Simulation summary

formula  symmetry  case  functional  remark  result
zinc-blende ZnTe  -  zinc-site aluminum paired with an interstitial hydrogen atom  r2SCAN meta-GGA  -  (2+/0) transition level above the valence band 0.15 eV
Ce1 Na2 S6 Sb2  C2/m, #12  sulfur-site nitrogen, on the 8j site with fractional coordinates 0.24, 0.17, 0.73  r2SCAN+rVV10 with HSE06 band edges  further charges may be stable  (+/-) transition level above the valence band 0.19 eV; (+/-) transition level below the conduction band 1.28 eV
Ag2BeSnS4  I-4  Be on Sn's site  DD-RSH-CAM  further charges may be stable  (0/-) acceptor level above the valence band 0.68 eV; (0/-) acceptor level below the conduction band 1.84 eV; (-/2-) double acceptor level above the valence band 1.01 eV; (-/2-) double acceptor level below the conduction band 1.51 eV
O5 Sn2 Zn1  Cmcm, #63  tin-on-zinc antisite  HSE06 hybrid DFT  further charges may be stable  (2+/+) double donor level above the valence band 2.65 eV; (2+/+) double donor level below the conduction band 0.09 eV; (+/0) donor level above the valence band 2.72 eV; (+/0) donor level below the conduction band 0.02 eV
2H-tungsten(IV) selenide  -  interstitial aluminum atom  DD-RSH-CAM  further charges may be stable  (3+/2+) triple donor level above the valence band 0.04 eV; (3+/2+) triple donor level below the conduction band 1.48 eV; (2+/+) double donor level above the valence band 0.34 eV; (2+/+) double donor level below the conduction band 1.18 eV; (+/0) donor level above the valence band 1.46 eV; (+/0) donor level below the conduction band 0.06 eV
ordered GaSb₀.₅P₀.₅  I4̄2d, #122  phosphorus-site oxygen  r2SCAN with HSE06 band edges  -  (+/-) transition level above the valence band 0.63 eV; (+/-) transition level below the conduction band 0.97 eV
Ba3 F3 N1  P2₁/m, #11  nitrogen-site sulfur  r2SCAN with HSE06 band edges  further charges may be stable  (+/0) donor level above the valence band 2.26 eV; (+/0) donor level below the conduction band 0.01 eV
monoclinic zinc diarsenide  -  arsenic-site germanium, 4e Wyckoff site, (x, y, z) = (0.39, 0.58, 0.72)  r2SCAN with HSE06 band edges  -  (0/-) acceptor level above the valence band 0.03 eV; (0/-) acceptor level below the conduction band 0.88 eV
ordered Mg₀.₅Cd₀.₅O  R3̄m, #166  cadmium-site indium  r2SCAN with HSE06 band edges  -  (+/0) donor level above the valence band 2.92 eV; (+/0) donor level below the conduction band 0.02 eV
cadmium orthoarsenate  P2₁/c, #14  oxygen-site nitrogen, 4e Wyckoff site, (x, y, z) = (0.08, 0.57, 0.67)  HSE06 hybrid DFT  further charges may be stable  (3+/2+) triple donor level above the valence band 1.10 eV; (3+/2+) triple donor level below the conduction band 2.41 eV; (2+/0) transition level above the valence band 1.66 eV; (2+/0) transition level below the conduction band 1.85 eV; (0/-) acceptor level above the valence band 2.08 eV; (0/-) acceptor level below the conduction band 1.43 eV
bixbyite diindium trioxide  -  interstitial phosphorus atom  r2SCAN with HSE06 band edges  further charges may be stable  (5+/3+) transition level above the valence band 1.99 eV; (5+/3+) transition level below the conduction band 0.61 eV; (3+/2+) triple donor level below the conduction band 0.23 eV; (2+/+) double donor level above the valence band 2.50 eV; (2+/+) double donor level below the conduction band 0.10 eV; (+/0) donor level below the conduction band 0.03 eV
chalcopyrite copper aluminium disulphide  -  sulfur vacancy  HSE06 hybrid DFT  -  (2+/0) transition level above the valence band 0.56 eV; (2+/0) transition level below the conduction band 2.60 eV; (0/-) acceptor level above the valence band 2.21 eV; (0/-) acceptor level below the conduction band 0.95 eV